{"compound": "yttrium nickel nitride Y₂NiN₂", "space_group": "I4/mmm", "system": "(110) surface, 9.7 Å thin film", "method": "EV93", "electronic density of states near the Fermi level (within about 0.2 eV) [states/eV per atom]": 0.200}
{"compound": "lithium iridium hydride Li₃IrH₆", "space_group": "Pnma", "system": "193Ir Mössbauer effect", "method": "r²SCAN", "Ir Mössbauer shift δ (w.r.t. Ir metal) [mm/s]": 0.35}
{"compound": "La3In2Ge", "space_group": "P-3m1", "method": "r²SCAN", "real part of the dielectric constant at a wavelength of 633 nm": -5.8, "imaginary part of the dielectric function at 633 nm": 23}
{"compound": "ZrHfSSe₃", "space_group": "Cm", "system": "two-dimensional structure, 3-layer stack", "method": "SCAN", "remark": "doubtful", "surface ionisation energy [eV]": 6.02}
{"compound": "intermetallic VFe₆Al", "space_group": "P4/mmm", "method": "r²SCAN", "bulk modulus K [GPa]": 155}
{"compound": "SnWS₂Te₂", "space_group": "C2", "method": "r²SCAN", "min. optical phonon freq. at Γ (imag. as negative) [1/cm]": 24.08}
{"compound": "ZnSiO3", "space_group": "Cmme", "method": "HSE", "κ_L along a at room temperature (HSE06, BTE) [W m⁻¹ K⁻¹]": 7.62, "κ_L along b at room temperature (BTE, HSE06) [W m⁻¹ K⁻¹]": 3.21, "component of the lattice thermal conductivity tensor along c at room temperature (DFT-HSE06, BTE) [W m⁻¹ K⁻¹]": 2.56, "Λ_50 at room temperature (phonon BTE, HSE06) [nm]": 6.1, "average isotopically pure lattice thermal conductivity at room temperature (BTE, HSE06) [W m⁻¹ K⁻¹]": 4.50, "four-phonon scattering fraction for heat-carrying phonons at room temperature (BTE, HSE06) [%]": 31.0}
{"compound": "C10H12S4", "space_group": "P-1", "method": "r2SCAN+rVV10", "C-projected ⟨ω_ph⟩ [1/cm]": 775, "H-projected ⟨ω_ph⟩ [1/cm]": 1613, "S-projected ⟨ω_ph⟩ [1/cm]": 307}